Laboratory data

formula	Sommerfeld coefficient (measured) [mJ/(mol K²)]
Nb3Al (annealed at 700 C)	30.128
PrOs4Sb12	500
Ce3Sn7 (Ce3Sn7 type, low-temperature value, magnetically ordered state)	309
BiPd (α)	4
Ce (Fm-3m, alpha, fcc)	12.8
NpBe13 (Fm-3c, NaZn13 type)	900
Na0.9Mo6O17 (purple bronze)	9.99
UPd2Ga3 (P63/mmc, BaB2Pt3 type)	229.8
CeRu2Si2 (low temperature, heavy fermion state)	355
UAl2 (Fd-3m, polycrystal, cubic Laves, linear term of fit below 6 K with T^3 log T spin-fluctuation term, includes spin-fluctuation mass enhancement)	143.1
Li2IrSi3 (P31c, trigonal)	5.298
La (α)	9.4